{"compound": "TiMoReS6", "space_group": "Cm, monoclinic", "system": "at 4.5 GPa", "method": "r²SCAN+D3(BJ)", "longest distance from Ti to its first shell of neighbours [Å]": 2.420, "change in volume [%]": -7.196}